Sc5NiTl2Pb in Cmcm by r2SCAN meta-GGA -> cell volume V (Z = 4) 796.7 Å³
Sc2AsPO6 in R3m by DFT-LDA -> cell volume V (hexagonal axes, Z = 3) 409.6 Å³, volume per atom 13.65 Å³
SrCaPb2TeS3 in Pm by HSE06 hybrid DFT -> cell volume V 229.6 Å³, number of formula units Z 1, volume per atom 28.70 Å³
CaHgO2 in R-3m by r2SCAN meta-GGA -> cell volume V (hexagonal axes, Z = 3) 206.9 Å³
Ba2NCl in R-3m by r2SCAN meta-GGA -> cell volume V (hexagonal axes) 333.5 Å³, number of atoms in the cell 12
CsPrZnTe3 in Cmcm by HSE06+D3 -> cell volume V (Z = 4) 852.2 Å³, volume per atom 35.51 Å³
LaScIn in P4/nmm by PET-OMAD-S (machine-learned potential) -> cell volume V (Z = 2) 171.9 Å³
Ta2NbTe6 in C2/m by vdW-DF3-opt2 -> cell volume V (Z = 2) 471.2 Å³
RbTe3 in C2/m by GGA-PBEsol -> cell volume V 708.9 Å³, number of atoms in the cell 16, volume per atom 44.31 Å³
Ta3Nb2Pt in P4/mmm by r2SCAN meta-GGA -> cell volume V (6 atoms) 105.1 Å³, volume per atom 17.51 Å³
CaAlSiH in P3m1 by r2SCAN meta-GGA -> cell volume V (Z = 1) 69.72 Å³
Ba2CoWO6 in Fm-3m by HSE06 hybrid DFT -> cell volume V (40 atoms) 532.4 Å³
BaLaNiSe3 in Cmcm by r²SCAN+rVV10 -> cell volume V (Z = 4) 654.2 Å³, volume per atom 27.26 Å³
ZrFe4Si2 in P42/mnm by MACE-MPA-0 (machine-learned potential) -> cell volume V (14 atoms) 178.3 Å³, volume per atom 12.74 Å³
CaNb2O4 in Pbcm by r2SCAN meta-GGA -> cell volume V 351.7 Å³, number of atoms in the cell 28
Nb2Te2S in P21/m by r²SCAN+rVV10 -> cell volume V 226.5 Å³, number of atoms in the cell 10